First-principles data

Compound  Symmetry  System  Method  Remark  Energy of formation [eV/atom]  observed
tetragonal copper titanium vanadium sulfide Cu15Ti2V3S20  P-42m  -  r2SCAN  -  -0.73  -
tetragonal ZnAuAgGeSe4  I-4  -  MS0  -  -0.24  -
RbK3O2  P-4m2  -  r2SCAN  -  -1.13  -
orthorhombic ordered CsMg0.5Cd0.5As0.75P0.25  Fmm2  -  PBEsol  -  -0.56  -
Ti3PtN  Pmmm  -  HSE06  -  -1.19  -
tetragonal strontium nickel iridium oxide Sr2NiIrO6  I4/m  -  r2SCAN  -  -1.93  -
CsLu2Cu3Se5  Cmcm  -  r2SCAN+rVV10  -  -1.27  -
tetragonal lithium bismuth nickel fluoride LiBiNiF6  P42nm  -  r2SCAN+U  -  -2.58  -
monoclinic lithium beryllium oxide Li2Be2O3  C2/c  -  r2SCAN  -  -2.55  -
NaNbTe2  P63/mmc  -  r2SCAN+rVV10  -  -0.77  -
Sr2PtAuGa4  Amm2  -  r2SCAN  -  -0.69  -
orthorhombic zirconium iron sulfide Zr6FeS2  Pnnm  -  r2SCAN  -  -0.85  -
cubic cesium chromium bromide Cs2CrBr6  Fm-3m  -  r2SCAN+U+rVV10  -  -1.36  -
hexagonal Sc3Co2RuSn3 intermetallic  P-62m  -  r2SCAN  -  -0.47  -
orthorhombic MgHfPt2 intermetallic  Cmcm  -  r2SCAN  -  -1.04  -
rhombohedral strontium bismuth sulfide SrBi2S4  R-3m  -  LDA  -  -1.11  -
cubic strontium fluoride  Fm-3m  -  r2SCAN  -  -4.24  formation enthalpy = -1216.3 kJ/mol, or -4.202 eV/atom (298 K)
monoclinic rubidium bismuth oxide RbBi3O5  P21/c  -  r2SCAN  -  -1.38  -
A15 SnV3  -  -  rVV10  doubtful: it includes the strain energy of another functional's geometry  0.00  formation enthalpy = -66.9 kJ/mol (cubic, 298 K)
orthorhombic Mg2TaIr3 intermetallic  Cmmm  -  r2SCAN  -  -0.65  -
orthorhombic RuRh5Pt6 intermetallic  Immm  -  r2SCAN  -  -0.01  -
cubic Ag3TeSe4  Pm-3m  C2/m configuration, 50% heteroatomic pairs  PET-OMAD-S (machine-learned potential)  -  -0.02  -
rhombohedral gadolinium indate (GdInO3)  R-3c  -  r2SCAN  -  -2.67  -
rhombohedral hafnium nitride Hf3N2  R-3c  -  r2SCAN  -  -1.55  -